DFT results

Calculations on CaNi4Ga4 (space group P42/nmc) with r²SCAN yield a shortest Ni–Ga bond length of 2.37 Å and a shortest Ca–Ga bond length of 3.01 Å. Calculations on RuCuZn2 (space group P4/mmm, No. 123) with r²SCAN yield a shortest Cu–Zn bond length of 2.57 Å and a shortest Ru–Zn bond length of 2.57 Å. With r²SCAN, we obtain for Mn5Ru6Ga (space group Cmmm, No. 65) a shortest Mn–Ru bond length of 2.57 Å and a shortest Ru–Ga bond length of 2.60 Å. With r²SCAN, we obtain for NiInSe2 (space group Cc) a shortest Ni–Se bond length of 2.36 Å and a shortest In–Se bond length of 2.64 Å. With r²SCAN, we obtain for RaO (space group Fm-3m) a shortest Ra–O bond length of 2.87 Å. Calculations on NiRuGaAl (space group Pmmm, No. 47) with r²SCAN yield a shortest Ni–Ga bond length of 2.54 Å and a shortest Ru–Al bond length of 2.54 Å. Calculations on CaGa2Sb2O7 (space group R32, No. 155) with r²SCAN yield a shortest Ga–O bond length of 1.80 Å, a shortest Sb–O bond length of 1.97 Å and a shortest Ca–O bond length of 2.43 Å. Calculations on V6AlSn (space group Pm-3) with r²SCAN yield a NN V–V separation of 2.40 Å, a shortest V–Al bond length of 2.75 Å and a shortest V–Sn bond length of 2.78 Å. Calculations on SrNbIr (space group P4/nmm, No. 129) with r²SCAN yield a shortest Nb–Ir bond length of 2.57 Å and a shortest Sr–Nb bond length of 3.46 Å. Calculations on Cr5S4 (space group I4/m, No. 87) with r²SCAN yield a shortest Cr–S bond length of 2.41 Å. With r²SCAN, we obtain for Y2Ni4InSi3 (space group P-4m2, No. 115) a shortest Ni–Si bond length of 2.25 Å, a shortest Ni–In bond length of 2.48 Å and a shortest Y–Ni bond length of 3.04 Å. With r²SCAN+rVV10, we obtain for C11H15N3O2 (space group C2/c, No. 15) a shortest C–H bond length of 1.09 Å, a shortest C–O bond length of 1.22 Å, a shortest C–N bond length of 1.33 Å and a NN C–C separation of 1.39 Å. Calculations on TaCr (space group P6_3/mmc, No. 194) with r²SCAN yield a NN Cr–Cr separation of 2.37 Å, a shortest Ta–Cr bond length of 2.53 Å and a NN Ta–Ta separation of 2.93 Å. With r²SCAN, we obtain for ordered Ba0.3Sr0.6Ca0.1 (space group P2_1/m, No. 11) a NN Sr–Sr separation of 4.16 Å, a shortest Sr–Ca bond length of 4.19 Å and a shortest Ba–Sr bond length of 4.25 Å. Calculations on YNiGaAl3 (space group Cmcm) with r²SCAN yield a shortest Ni–Al bond length of 2.29 Å, a shortest Ga–Al bond length of 2.86 Å and a shortest Y–Al bond length of 2.95 Å. Calculations on Y6GeAs2S3 (space group C2/m, No. 12) with r²SCAN yield a shortest Y–Ge bond length of 2.82 Å, a shortest Y–As bond length of 2.84 Å and a shortest Y–S bond length of 2.85 Å.